At the DFT-r2SCAN level, trigonal V2W7 (space group P-3m1) shows an average volume per atom of 15 Å³/atom.
According to DFT-r2SCAN, zinc-blende BeSe(1 1 0) surface (BeSe termination above BeSe, from the bulk band edges) has a CBM depth below vacuum of 3.1 eV.